Calculated properties

compound	space group	theory	result
calcium lithium arsenide CaLi4As2	R-3m, #166	SevenNet-0 (machine-learned potential)	volume of the conventional unit cell (hexagonal axes, 21 atoms) 381.4 Å³
tantalum niobium nitride TaNb3N4	Pmm2, #25	SCAN	volume of the conventional unit cell 87.55 Å³; number of formula units Z 1; volume per atom 10.94 Å³
zirconium titanium niobium nitride Zr3TiNb2N6	C2/m, #12	r2SCAN-L	volume of the conventional unit cell 270.7 Å³; number of atoms in the cell 24; volume per atom 11.28 Å³
Sr2Ca2Zn2P2BiSb	Cm, #8	PET-OMAD-S (machine-learned potential)	volume of the conventional unit cell 517.6 Å³; number of atoms in the cell 20